Calculated properties

PBE+D3 gives simple cubic Bi a unit cell volume of 34.72 Å³, a number of atoms in the cell of 1 and a volume per atom of 34.72 Å³.

r2SCAN+U gives MnRuO<sub>3</sub> (R-3) a unit cell volume (hexagonal axes, 30 atoms) of 326.4 Å³.

r²SCAN predicts that Na2ScInSe4 (P2/m) has a cell volume of 188.8 Å³, a number of formula units Z of 1 and a volume per atom of 23.60 Å³.

PET-OMat-S (machine-learned potential) gives Ge2Se3 (C2/c) (remark: doubtful: it relaxed to a cell whose proportions differ from the given one's by over 8%) a volume of the conventional unit cell (20 atoms) of 536.1 Å³.

r²SCAN gives Rb<sub>2</sub>HfO<sub>3</sub> (Pnma) a conventional cell volume (24 atoms) of 463.4 Å³.

GGA-PBEsol predicts that In<sub>2</sub>NAs (P3m1) has a volume of the conventional unit cell of 84.90 Å³ and a number of formula units Z of 1.

r2SCAN+rVV10 predicts that IrI2Cl (C2/m) has a conventional cell volume (Z = 4) of 478.7 Å³.

GGA-PBEsol predicts that NaV<sub>2</sub>O<sub>4</sub> (Fd-3m) has a volume of the conventional unit cell (Z = 8) of 616.7 Å³ and a volume per atom of 11.01 Å³.

HSE06 gives Ca<sub>2</sub>PbIrO<sub>6</sub> (P2<sub>1</sub>) a cell volume V (Z = 2) of 266.0 Å³.

TPSS gives CaTlInPbBr<sub>6</sub> (R3) a cell volume V (hexagonal axes, 30 atoms) of 1138 Å³ and a volume per atom of 37.93 Å³.

optB88-vdW gives ScAlIn (F-43m) a unit cell volume (Z = 4) of 279.9 Å³.

GGA-PBEsol predicts that alpha-quartz SiO<sub>2</sub> has a cell volume V of 115.4 Å³ and a number of atoms in the cell of 9.

r²SCAN predicts that Nd<sub>6</sub>CdSi<sub>2</sub>S<sub>14</sub> (P3) has a volume of the unit cell of 521.2 Å³ and a number of atoms in the cell of 23.

r2SCAN+D4 gives Ga<sub>2</sub>AlTe<sub>3</sub> (C2/m) a unit-cell volume of 748.3 Å³, a number of atoms in the cell of 24 and a volume per atom of 31.18 Å³.

PET-OMAD-S (machine-learned potential) predicts that Hf<sub>4</sub>TaC<sub>5</sub> (R-3m) has a unit cell volume (hexagonal axes, Z = 3) of 358.1 Å³.

r2SCAN+rVV10 predicts that MoFeO4 (P-1) has a cell volume (24 atoms) of 314.4 Å³ and a volume per atom of 13.10 Å³.